Q: What does MACE-MPA-0 (machine-learned potential) give for Ge3NiRhSi (Cm)?
A: The mixing enthalpy with respect to R-3m RhNiSi4 and R-3m RhNiGe4 is 16.92 meV atom⁻¹.